DFT results

Task: estimate the PET-MAD-S 1.6 (machine-learned potential) result for HgZnSeTe (No. 8).
Answer: cell volume (16 atoms) 461.7 Å³

Q: What does HSE06+D3(BJ) give for Nb3S2 (No. 139) (remark: doubtful: this method may have relaxed the cell to another structure than the given one)?
A: The conventional cell volume is 155.0 Å³ and the number of atoms in the cell is 10.